With r2SCAN shifted to the HSE06 gap, we obtain for Cs<sub>2</sub>SiH<sub>5</sub>F in I4mm an energy at which direct absorption first reaches 1 per micrometre of 4.98 eV, a calculated absorption edge offset above E<sub>g</sub> of 0.98 eV, an energy at which direct absorption first reaches 10 per micrometre of 5.19 eV, a direct optical absorption coefficient α at λ = 589 nm of 0.00 per μm and a η<sub>max</sub> of an ideal 0.5 μm thick solar cell (direct transitions only) of 0.0 %. Calculations on NaInPaCl6 in P-31c with r2SCAN+rVV10 shifted to the HSE06 gap yield an energy at which direct absorption first reaches 1 per micrometre of 4.67 eV, a calculated absorption edge offset above E<sub>g</sub> of 1.30 eV, an energy at which direct absorption first reaches 10 per micrometre of 5.06 eV, a direct optical absorption coefficient α at λ = 589 nm of 0.00 per μm and a η<sub>max</sub> of an ideal 0.5 μm thick solar cell (direct transitions only) of 0.3 %. With r2SCAN shifted to the HSE06 gap, we obtain for MoK<sub>2</sub>As<sub>2</sub>O<sub>9</sub> in P2<sub>1</sub>/c an energy at which direct absorption first reaches 1 per micrometre of 4.33 eV, a calculated absorption edge offset above E<sub>g</sub> of 0.02 eV, an energy at which direct absorption first reaches 10 per micrometre of 4.90 eV, a direct optical absorption coefficient α at λ = 589 nm of 0.00 per μm and a η<sub>max</sub> of an ideal 0.5 μm thick solar cell (direct transitions only) of 0.0 %. Calculations on Lu<sub>6</sub>Ba<sub>4</sub>O<sub>13</sub> in Iba2 with r2SCAN shifted to the HSE06 gap yield an energy at which direct absorption first reaches 1 per micrometre of 4.76 eV, a calculated absorption edge offset above E<sub>g</sub> of 0.97 eV, an energy at which direct absorption first reaches 10 per micrometre of 6.02 eV, a direct optical absorption coefficient α at λ = 589 nm of 0.00 per μm and a η<sub>max</sub> of an ideal 0.5 μm thick solar cell (direct transitions only) of 0.0 %.